* C10H12Co2N2O10 (#14): r2SCAN+rVV10 average partial charge on nitrogen by Bader partitioning -1.29 e, average partial charge on hydrogen by Bader partitioning 0.29 e, average partial charge on cobalt by Bader partitioning 1.45 e, average partial charge on carbon by Bader partitioning 0.89 e, average partial charge on oxygen by Bader partitioning -1.27 e
* GaAl2As3 (#9), aluminum on the gallium site, under the most favorable growth conditions for the defect: r2SCAN with HSE06 band edges ΔE_f(q = 0) with the Fermi energy at the VBM 0.00 eV
* NaCaRhH6 (#216): r2SCAN atomic volume 10.2 Å^3/atom
* Hf2ZrB6 (#191): r2SCAN average partial charge on hafnium by Bader partitioning 1.68 e, average partial charge on zirconium by Bader partitioning 1.64 e, average partial charge on boron by Bader partitioning -0.84 e
* Nb4Fe4Si7 (I4/mmm): r2SCAN bulk modulus K 193 GPa
* HSO3F (#19): r2SCAN+rVV10 H-site V_zz 2.63 ×10²¹ V/m², quadrupole asymmetry parameter for hydrogen 0.17, magnitude of e²qQ/h at the H site 0.182 MHz, frequency of the uppermost H NQR line 0.144 MHz, S-site V_zz 8.05 ×10²¹ V/m², quadrupole asymmetry parameter for sulfur 0.90
* amorphous Ge40Si28Se32: r2SCAN (remark: a learned potential made the glass) static dielectric constant 15.220
* Mg4Rh2GaSi (#187): r2SCAN lightness in the CIE L*a*b* color space 80, CIELAB a* 2, CIE b* 0.00, chroma in the CIE L*a*b* colour space 2
* ZnSb2 (#14): MACE-MPA-0 (machine-learned potential) E_form -0.05 eV per atom
* CdCrO4 (Cmcm), holes: r2SCAN + SOC thermoelectric power (TEP) at 300 K with doping of 1e+18 per cubic centimetre 546 uV/K, thermoelectric power (TEP) at 300 K with doping of 1e+19 per cubic centimetre 350 uV/K, thermoelectric power (TEP) at 300 K with doping of 1e+20 per cubic centimetre 170 uV/K, thermoelectric power (TEP) at 300 K with doping of 1e+21 per cubic centimetre 84 uV/K
* Mg6RhAu2 (P-3m1): r2SCAN λ_dip (reflectance) 740 nm, reflectance at the dip 65 %
* LaCuMgTe3 (#11): r2SCAN and r2SCAN+rVV10 max. polar LO freq. 244 1/cm
* CrTaNbO6 (P42nm): r2SCAN + SOC Cr orbital moment for magnetization along the c axis -0.033 μ_B, Ta orbital moment for magnetization along the c axis -0.020 μ_B, Nb orbital moment for magnetization along the c axis -0.026 μ_B, Cr orbital moment for magnetization along [110] -0.029 μ_B, Ta orbital moment for magnetization along [110] -0.014 μ_B, Nb orbital moment for magnetization along [110] -0.028 μ_B
* delta-SrSiO3: r2SCAN specific heat c at T = 300 K 0.534 J g⁻¹ K⁻¹
* Ba2(C3O3N3)(OCN) (P-1), at 300 K: r2SCAN κ_ph with boundary scattering for 100 nm grains 0.86 W m-1 K-1, phononic thermal diffusivity 0.55 mm²/s, constant-volume volumetric heat capacity ρc_v 1.79 MJ/(m³ K)
* BiInSb2S6 (#8), pressure: 4 GPa: PET-OMat-S+D3(BJ) (machine-learned potential) (remark: without LO-TO splitting) highest-frequency Γ mode without LO–TO splitting 305 1/cm
* NiCuGaAl (#216): RPA@r2SCAN E_form -0.32 eV per atom
* La2YHfN4 (P2/m): r2SCAN elastic stiffness C11 303 GPa, elastic stiffness C12 87.7 GPa, elastic stiffness C13 105 GPa, elastic stiffness C22 294 GPa, elastic stiffness C23 109 GPa, elastic stiffness C33 343 GPa
* BaGe(SO4)2 (#166): HSE06 calculated min. direct gap 5.42 eV, bandgap calculated with spin–orbit coupling (SOC) 5.21 eV
* Ca3Au (#62): r2SCAN Fermi-level DOS projected onto Ca 3d orbitals (per eV per Ca atom) 0.65, Fermi-level DOS projected onto Au 5d orbitals (per eV per Au atom) 0.037
* 3C-SiC, substitutional aluminum on the silicon site adjacent to substitutional phosphorus on the silicon site: HSE06 E_b for E_F = E_v + E_g/2 (positive if bound) 0.49 eV, E_b for n-type limit, E_F = E_c (positive if bound) 0.49 eV
* rhombohedral graphite (C) (R-3m), +2.25% shear strain between [1-100] and [11-20]: LDA lowest optical-branch frequency at the BZ center (negative for an imaginary mode) 880.9 1/cm
* film of cubic CoCr2O4 (100) on hexagonal InN (11-20): r2SCAN+rVV10 W_sep 2.47 J/m², shortest film–substrate distance 1.91 angstrom, interface dipole barrier 1.16 eV
* Cs3BaSr2Cl9 (#164): r2SCAN+rVV10 E_form -2.66 eV per atom